Computed values

## AlSiO3 in P-31m
PBEsol results
C13: 73.43 GPa
C33: 239.7 GPa
C44: 58.95 GPa
Poisson's ratio (Voigt–Reuss–Hill average): 0.261
isotropic aggregate VP: 9.328 km s⁻¹
vt (polycrystal): 5.303 km s⁻¹

## Zn2FePd3 in P4/mmm
PBEsol results
C13: 153.8 GPa
C33: 212.5 GPa
C44: 101.8 GPa
highest spin moment of any atom: 3.055 μ_B
Poisson's ratio (Voigt–Reuss–Hill average): 0.324
isotropic aggregate VP: 5.100 km s⁻¹

## Ta2ZnC in R-3m
PBEsol results
C13: 119.7 GPa
C33: 289.0 GPa
C44: 112.3 GPa
Poisson's ratio (Voigt–Reuss–Hill average): 0.282
isotropic aggregate VP: 5.027 km s⁻¹
vt (polycrystal): 2.771 km s⁻¹

## Al3AsSb2 in I-4m2
optB86b-vdW results
C13: 42.34 GPa
C33: 84.32 GPa
C44: 39.58 GPa
Poisson's ratio (Voigt–Reuss–Hill average): 0.267
empirical Vickers hardness estimate: 4.711 GPa
isotropic aggregate VP: 4.945 km s⁻¹